DFT results

SiSe2 (Cmce)
functional: r2SCAN+rVV10
cell volume: 628.6 Å³
number of atoms in the cell: 24

K3Nb(O2)4 (I-42m)
functional: HSE06
unit cell volume (24 atoms): 373.7 Å³
volume per atom: 15.57 Å³

Ti4In2CO (P-3m1)
functional: r2SCAN+rVV10
unit cell volume: 116.3 Å³
number of formula units Z: 1

BaSrSn (Pnma)
functional: r2SCAN+rVV10
unit cell volume: 489.0 Å³
number of formula units Z: 4

Sc3InGa2Al4N10 (C2)
functional: PBEsol
remark: doubtful: it relaxed to a cell whose proportions differ from the given one's by over 8%
volume of the unit cell: 486.8 Å³
number of formula units Z: 2

Cs2SiTe3 (C2/m)
functional: r2SCAN+rVV10
unit-cell volume (Z = 4): 1050 Å³
volume per atom: 43.73 Å³

Mo2B2O9 (P21/c)
functional: r2SCAN
unit cell volume: 329.9 Å³
number of atoms in the cell: 26

B2 ScAl (Pm-3m)
functional: r2SCAN
cell volume V: 38.28 Å³
number of formula units Z: 1

VW7 (R-3m)
functional: r2SCAN
unit cell volume (hexagonal axes): 747.8 Å³
number of formula units Z: 6

SrLa4O6 (Cmcm)
functional: r2SCAN
cell volume: 760.8 Å³
number of atoms in the cell: 44

InGaAl2P2N2 (Pm)
functional: PBE
volume of the unit cell: 132.7 Å³
number of atoms in the cell: 8

BaTiTe3 (Cmc2_1)
functional: r2SCAN
unit cell volume (20 atoms): 652.0 Å³

Ti2CoCu2 (I4/mmm)
functional: MACE-MPA-0 (machine-learned potential)
unit cell volume (10 atoms): 135.1 Å³
volume per atom: 13.51 Å³

ordered InP0.8Sb0.2 (Cm)
functional: SevenNet-0 (machine-learned potential)
volume of the conventional unit cell: 564.0 Å³
number of atoms in the cell: 20

LaAlSi (I4_1md)
functional: LDA
volume of the conventional unit cell: 262.0 Å³
number of formula units Z: 4

Ba4Sr4Cu3AgSb4 (P-43m)
functional: r2SCAN
volume of the conventional unit cell: 527.8 Å³
number of atoms in the cell: 16